r2SCAN meta-GGA run on Eu2F8Rb (C2/m) finished: Drude plasma energy ħΩ_p = 0.41 eV, root-mean-square Fermi velocity = 0.30 ×10⁵ m/s, ρ_0λ product = 98.1 ×10⁻¹⁶ Ω m², lowest Drude plasma frequency = 0.06 eV, ω_p,max = 0.63 eV, best-axis ρλ = 42.2 ×10⁻¹⁶ Ω m²
r2SCAN meta-GGA run on Cu5Al2Si (Pbam) finished: Drude plasma energy ħΩ_p = 6.04 eV, root-mean-square Fermi velocity = 7.86 ×10⁵ m/s, ρ_0λ product = 12.0 ×10⁻¹⁶ Ω m², lowest Drude plasma frequency = 5.53 eV, ω_p,max = 6.31 eV, best-axis ρλ = 10.8 ×10⁻¹⁶ Ω m²
r2SCAN meta-GGA run on Zr4Ru2In5 (P2/m) finished: Drude plasma energy ħΩ_p = 2.99 eV, root-mean-square Fermi velocity = 3.57 ×10⁵ m/s, ρ_0λ product = 21.8 ×10⁻¹⁶ Ω m², lowest Drude plasma frequency = 2.42 eV, ω_p,max = 3.48 eV, best-axis ρλ = 17.0 ×10⁻¹⁶ Ω m²
r2SCAN meta-GGA run on CrFe5Mn2 (I4/mmm) finished: Drude plasma energy ħΩ_p = 3.89 eV, root-mean-square Fermi velocity = 3.07 ×10⁵ m/s, ρ_0λ product = 12.0 ×10⁻¹⁶ Ω m², lowest Drude plasma frequency = 3.72 eV, ω_p,max = 3.97 eV, best-axis ρλ = 11.5 ×10⁻¹⁶ Ω m²
r2SCAN meta-GGA run on AuHf2Pt3 (P4mm) finished: Drude plasma energy ħΩ_p = 4.71 eV, root-mean-square Fermi velocity = 7.47 ×10⁵ m/s, ρ_0λ product = 17.1 ×10⁻¹⁶ Ω m², lowest Drude plasma frequency = 4.01 eV, ω_p,max = 5.03 eV, best-axis ρλ = 14.7 ×10⁻¹⁶ Ω m²
r2SCAN meta-GGA run on MnPt2Au (I4/mmm) finished: Drude plasma energy ħΩ_p = 4.51 eV, root-mean-square Fermi velocity = 4.94 ×10⁵ m/s, ρ_0λ product = 13.0 ×10⁻¹⁶ Ω m², lowest Drude plasma frequency = 3.80 eV, ω_p,max = 4.83 eV, best-axis ρλ = 11.8 ×10⁻¹⁶ Ω m²
r2SCAN meta-GGA run on MgRhSm4 (F-43m) finished: Drude plasma energy ħΩ_p = 1.60 eV, root-mean-square Fermi velocity = 1.96 ×10⁵ m/s, ρ_0λ product = 41.2 ×10⁻¹⁶ Ω m²
r2SCAN meta-GGA run on AsAuC2Nb4 (P-6m2) finished: Drude plasma energy ħΩ_p = 3.26 eV, root-mean-square Fermi velocity = 4.45 ×10⁵ m/s, ρ_0λ product = 21.6 ×10⁻¹⁶ Ω m², lowest Drude plasma frequency = 2.64 eV, ω_p,max = 3.53 eV, best-axis ρλ = 18.7 ×10⁻¹⁶ Ω m²
r2SCAN meta-GGA run on Cu2Pd4Zn3 (P-3m1) finished: Drude plasma energy ħΩ_p = 5.97 eV, root-mean-square Fermi velocity = 8.52 ×10⁵ m/s, ρ_0λ product = 12.2 ×10⁻¹⁶ Ω m², lowest Drude plasma frequency = 4.93 eV, ω_p,max = 6.42 eV, best-axis ρλ = 11.0 ×10⁻¹⁶ Ω m²
r²SCAN+U run on AgCl6Cu2Ni (P-1) finished: Drude plasma energy ħΩ_p = 0.95 eV, root-mean-square Fermi velocity = 1.19 ×10⁵ m/s, ρ_0λ product = 68.9 ×10⁻¹⁶ Ω m², lowest Drude plasma frequency = 0.52 eV, ω_p,max = 1.27 eV, best-axis ρλ = 42.0 ×10⁻¹⁶ Ω m²
r2SCAN meta-GGA run on FeMn3Nb2 (C2) finished: Drude plasma energy ħΩ_p = 1.75 eV, root-mean-square Fermi velocity = 1.36 ×10⁵ m/s, ρ_0λ product = 24.2 ×10⁻¹⁶ Ω m², lowest Drude plasma frequency = 1.49 eV, ω_p,max = 1.92 eV, best-axis ρλ = 21.4 ×10⁻¹⁶ Ω m²
r2SCAN meta-GGA run on MgNbNi2Sn2 (R3m) finished: Drude plasma energy ħΩ_p = 2.52 eV, root-mean-square Fermi velocity = 3.06 ×10⁵ m/s, ρ_0λ product = 25.3 ×10⁻¹⁶ Ω m², lowest Drude plasma frequency = 1.27 eV, ω_p,max = 2.96 eV, best-axis ρλ = 19.1 ×10⁻¹⁶ Ω m²
r2SCAN meta-GGA run on Co2RuSc8 (C2/m) finished: Drude plasma energy ħΩ_p = 2.28 eV, root-mean-square Fermi velocity = 1.94 ×10⁵ m/s, ρ_0λ product = 19.9 ×10⁻¹⁶ Ω m², lowest Drude plasma frequency = 1.48 eV, ω_p,max = 2.83 eV, best-axis ρλ = 12.8 ×10⁻¹⁶ Ω m²
r2SCAN meta-GGA run on BeOs4Ti5 (P4/mmm) finished: Drude plasma energy ħΩ_p = 2.66 eV, root-mean-square Fermi velocity = 5.07 ×10⁵ m/s, ρ_0λ product = 38.1 ×10⁻¹⁶ Ω m², lowest Drude plasma frequency = 2.20 eV, ω_p,max = 2.87 eV, best-axis ρλ = 34.9 ×10⁻¹⁶ Ω m²
r2SCAN meta-GGA run on Ge2S3SbY6 (C2/m) finished: Drude plasma energy ħΩ_p = 3.11 eV, root-mean-square Fermi velocity = 7.04 ×10⁵ m/s, ρ_0λ product = 36.9 ×10⁻¹⁶ Ω m², lowest Drude plasma frequency = 2.64 eV, ω_p,max = 3.45 eV, best-axis ρλ = 31.2 ×10⁻¹⁶ Ω m²
r2SCAN meta-GGA run on Fe6IrRh (P4/mmm) finished: Drude plasma energy ħΩ_p = 5.28 eV, root-mean-square Fermi velocity = 6.88 ×10⁵ m/s, ρ_0λ product = 13.9 ×10⁻¹⁶ Ω m², lowest Drude plasma frequency = 5.24 eV, ω_p,max = 5.36 eV, best-axis ρλ = 13.3 ×10⁻¹⁶ Ω m²
r2SCAN meta-GGA run on B3IrW3 (Cmcm) finished: Drude plasma energy ħΩ_p = 4.00 eV, root-mean-square Fermi velocity = 3.78 ×10⁵ m/s, ρ_0λ product = 12.8 ×10⁻¹⁶ Ω m², lowest Drude plasma frequency = 3.61 eV, ω_p,max = 4.61 eV, best-axis ρλ = 10.1 ×10⁻¹⁶ Ω m²
r2SCAN meta-GGA run on AlMg5Sc6 (Cmmm) finished: Drude plasma energy ħΩ_p = 3.23 eV, root-mean-square Fermi velocity = 3.02 ×10⁵ m/s, ρ_0λ product = 15.5 ×10⁻¹⁶ Ω m², lowest Drude plasma frequency = 2.94 eV, ω_p,max = 3.60 eV, best-axis ρλ = 12.6 ×10⁻¹⁶ Ω m²
r2SCAN meta-GGA run on GeNb2 (I4/mcm) finished: Drude plasma energy ħΩ_p = 3.30 eV, root-mean-square Fermi velocity = 3.32 ×10⁵ m/s, ρ_0λ product = 16.8 ×10⁻¹⁶ Ω m², lowest Drude plasma frequency = 2.99 eV, ω_p,max = 3.84 eV, best-axis ρλ = 13.0 ×10⁻¹⁶ Ω m²
r2SCAN meta-GGA run on IrNi3 (Pnma) finished: Drude plasma energy ħΩ_p = 3.60 eV, root-mean-square Fermi velocity = 2.51 ×10⁵ m/s, ρ_0λ product = 12.0 ×10⁻¹⁶ Ω m², lowest Drude plasma frequency = 2.97 eV, ω_p,max = 4.52 eV, best-axis ρλ = 8.79 ×10⁻¹⁶ Ω m²
r2SCAN meta-GGA run on IrNbPtTa (Pmmm) finished: Drude plasma energy ħΩ_p = 6.94 eV, root-mean-square Fermi velocity = 6.78 ×10⁵ m/s, ρ_0λ product = 7.40 ×10⁻¹⁶ Ω m², lowest Drude plasma frequency = 6.84 eV, ω_p,max = 7.02 eV, best-axis ρλ = 7.11 ×10⁻¹⁶ Ω m²
r2SCAN meta-GGA run on Pt12In3Sn (P4/mmm) finished: Drude plasma energy ħΩ_p = 3.52 eV, root-mean-square Fermi velocity = 3.23 ×10⁵ m/s, ρ_0λ product = 14.1 ×10⁻¹⁶ Ω m², lowest Drude plasma frequency = 3.11 eV, ω_p,max = 3.70 eV, best-axis ρλ = 12.8 ×10⁻¹⁶ Ω m²
r2SCAN meta-GGA run on Ca6In2ON (Fm-3m) finished: Drude plasma energy ħΩ_p = 3.94 eV, root-mean-square Fermi velocity = 4.89 ×10⁵ m/s, ρ_0λ product = 16.9 ×10⁻¹⁶ Ω m², transport spin polarization P_t = -4 %
r2SCAN meta-GGA run on La2Rh5Zn12 (R-3m) finished: Drude plasma energy ħΩ_p = 2.72 eV, root-mean-square Fermi velocity = 3.22 ×10⁵ m/s, ρ_0λ product = 22.9 ×10⁻¹⁶ Ω m², lowest Drude plasma frequency = 2.69 eV, ω_p,max = 2.80 eV, best-axis ρλ = 20.7 ×10⁻¹⁶ Ω m²